D019 LaAl3
functional: r2SCAN+D3
unit cell volume: 176.1 Å³
number of atoms in the cell: 8

TaNbNi (Ima2, no. 46)
functional: DFT-PBEsol
unit cell volume (12 atoms): 182.8 Å³
volume per atom: 15.23 Å³